Task: estimate the r²SCAN with HSE06 band edges result for H on O's site in alpha-Al2O3 in R-3c (in the growth that favours it most) (remark: further charges may be stable).
Answer: formation energy at the VBM for charge state +1 -3.24 eV, formation energy at the VBM for charge state 0 3.80 eV and formation energy at the VBM for charge state -1 10.97 eV

Q: What does r²SCAN with HSE06 band edges give for a B_Sn center in half-Heusler TaCoSn in F-43m, No. 216 (growth conditions giving the lowest defect formation energy) (remark: further charges may be stable)?
A: The formation energy at the VBM for charge state -1 is 4.29 eV.

Task: estimate the r²SCAN with HSE06 band edges result for a F_O center in LiCl·H2O in Cmcm, No. 63 (growth conditions giving the lowest defect formation energy).
Answer: formation energy at the VBM for charge state +1 -0.59 eV and formation energy at the VBM for charge state -1 5.90 eV

Task: estimate the r²SCAN with HSE06 band edges result for vanadium incorporated on the Si sublattice in 4H-silicon carbide (2a site (0, 0, 0), most favorable growth conditions for the defect).
Answer: formation energy at the VBM for charge state +1 1.26 eV, formation energy at the VBM for charge state 0 2.74 eV, formation energy at the VBM for charge state -1 4.97 eV and formation energy at the VBM for charge state -2 8.79 eV

Task: estimate the r²SCAN+rVV10 with HSE06 band edges result for a v_Hg center in cinnabar-type mercury selenide in P3_221, No. 154 (growth conditions giving the lowest defect formation energy).
Answer: formation energy at the VBM for charge state +2 0.41 eV, formation energy at the VBM for charge state +1 1.46 eV, formation energy at the VBM for charge state 0 1.37 eV, formation energy at the VBM for charge state -1 1.93 eV and formation energy at the VBM for charge state -2 2.52 eV

Q: What does r²SCAN+rVV10 with HSE06 band edges give for vanadium incorporated on the Al sublattice in Ba2CaAl2P4 in C2/m, No. 12 (growth conditions giving the lowest defect formation energy)?
A: The formation energy at the VBM for charge state +2 is 0.40 eV, the formation energy at the VBM for charge state +1 is 0.40 eV, the formation energy at the VBM for charge state 0 is 0.76 eV, the formation energy at the VBM for charge state -1 is 1.85 eV and the formation energy at the VBM for charge state -2 is 3.45 eV.

Task: estimate the r²SCAN with HSE06 band edges result for Li on Ca's site in rhombohedral Ca3SiO5 in R3m (site 9b at 0.18 0.82 0.55, in the growth that favours it most) (remark: further charges may be stable; The perfect crystal gains by a distortion that a defect or a carrier set off in another calculation, so it is probably unstable at 0 K, and these numbers are for the undistorted form).
Answer: formation energy at the VBM for charge state +1 1.73 eV, formation energy at the VBM for charge state 0 0.91 eV and formation energy at the VBM for charge state -1 2.34 eV

Task: estimate the r²SCAN with HSE06 band edges result for N on O's site in MgSn2O3 in Pnma (site 4c at 0.09 0.25 0.05, in the growth that favours it most) (remark: further charges may be stable).
Answer: formation energy at the VBM for charge state -1 2.43 eV

Q: What does r²SCAN+rVV10 with HSE06 band edges give for a F_S center in cadmium sulfide (CdS) in P6_3mc, No. 186 (2a site (0, 0, 0.13), most favorable growth conditions for the defect) (remark: further charges may be stable)?
A: The formation energy at the VBM for charge state +1 is -0.59 eV and the formation energy at the VBM for charge state -1 is 3.43 eV.

Task: estimate the r²SCAN with HSE06 band edges result for a Sr_i center in SrAs2O6 in P-31m, No. 162 (growth conditions giving the lowest defect formation energy) (remark: further charges may be stable).
Answer: formation energy at the VBM for charge state +2 -1.78 eV, formation energy at the VBM for charge state +1 2.39 eV and formation energy at the VBM for charge state 0 5.85 eV

Task: estimate the r²SCAN+rVV10 with HSE06 band edges result for a N_Se center in AgGa2AsSe2 in I-4m2, No. 119 (growth conditions giving the lowest defect formation energy).
Answer: formation energy at the VBM for charge state 0 2.78 eV and formation energy at the VBM for charge state -1 3.09 eV

Q: What does r²SCAN with HSE06 band edges give for a Mg_Cu center in CuGaOS in P2_1/c, No. 14 (growth conditions giving the lowest defect formation energy)?
A: The formation energy at the VBM for charge state +1 is 1.39 eV and the formation energy at the VBM for charge state 0 is 2.69 eV.